Calculated properties

| crystal | symmetry | theory | remark | result |
|---|---|---|---|---|
| tetragonal Cu3Fe3Sb2 | P-4m2, no. 115 | r2SCAN | another spin order may be lower | total magnetic moment per formula unit 8.54 μB |
| orthorhombic AlHf4N2 | Cmcm, no. 63 | r2SCAN | - | magnetic moment per formula unit 0.00 μB |
| tetragonal CdSb4Sn2Zn | I-42m, no. 121 | r2SCAN+rVV10 | - | total spin moment per formula unit 0.00 μB |
| Zn(N3)2 | C2 | HSE06 | - | net moment m per formula unit 0.00 Bohr magnetons |
| monoclinic BaMn2O7Si2 | C2/c, no. 15 | r2SCAN+U | - | magnetic moment 0.00 μB/formula unit |
| orthorhombic F3NaNi | Cmcm, no. 63 | r2SCAN+U | - | total magnetic moment per formula unit 0.00 μB |
| hexagonal Al3C4Zr2 | P63/mmc, no. 194 | r2SCAN | - | total spin moment 0.00 μB per formula unit |
| KTiTaO5 | Pnma | HSE06 | - | magnetic moment 0.00 μB/formula unit |
| triclinic BiF9Xe | P-1, no. 2 | r2SCAN+D4 | - | net magnetic moment 0.00 μB per formula unit |
| triclinic O48SbSr8Ta15 | P1, no. 1 | r2SCANh | - | magnetic moment per formula unit 0.00 μB |
| orthorhombic Ag2Ni3Rh | Amm2, no. 38 | r2SCAN | another spin order may be lower | magnetic moment per formula unit 2.83 μB |
| rhombohedral AlPt3Zr2 | R-3m, no. 166 | r2SCAN | - | total magnetic moment 1.05 μB per formula unit |